First-principles data

CsZnI3 (Cmc21) | r2SCAN+rVV10 shifted to the HSE06 gap | refractive index at 589 nm for light polarized along a: 2.06 | refractive index along the b axis at 589 nm: 1.98 | refractive index n in the crystallographic c direction at λ = 589 nm: 2.00
Na2Sr3PaS6 (C2/m) | r2SCAN+rVV10 | energy above the convex hull: 20 meV atom⁻¹ | cohesive energy Ec: 4.88 eV/atom | density ρ: 4.03 g cm⁻³ | formation energy with SOC: -2.094 eV/atom
Zr12Zn3Al (P4/mmm) | r2SCAN meta-GGA | Zr 4d partial density of states at the Fermi level per eV per Zr atom: 0.95 | Zn 3d partial density of states at the Fermi level per eV per Zn atom: 0.016 | Al 3p partial density of states at the Fermi level per eV per Al atom: 0.14
ordered In1.5Ga0.5O3 (Ia-3), substitutional silicon on the gallium site (SiGa), at the allowed chemical potentials that minimize its formation energy | r2SCAN with HSE06 band edges (remark: further charges may be stable) | formation energy in the +1 charge state with the Fermi level at the valence band maximum: -1.63 eV | formation energy in the 0 charge state with the Fermi level at the valence band maximum: 1.09 eV
Sr2Ag4ZnIn3 (P-4m2) | r2SCAN meta-GGA | Im ε_inter at ħω = 3 eV: 3.5 | Im ε_inter at ħω = 5 eV: 4.1
Sr3Mg5Zn6 (Immm) | r2SCAN meta-GGA | bandwidth of hyperbolic dispersion: 0.00 eV | mean interband ε″ (800–2500 nm): 41
Pd14ZnBi (P4/mmm) | r2SCAN meta-GGA | distance between nearest palladium atoms: 2.75 Å | Pd–Zn nearest-neighbor distance: 2.75 Å | Pd–Bi nearest-neighbor distance: 2.80 Å
InGaCuO4 (Cm) | PBEsol+DMFT | largest local d moment surviving at long times in the paramagnet: 0.905 μB | maximum equal-time d-shell moment: 0.956 μB